| Crystal | Space group | Functional | Isotropically averaged refractive index n(λ → ∞) |
|---|---|---|---|
| rhombohedral KYTe2 | R3m, rhombohedral | DFT (PBEsol) | 2.630 |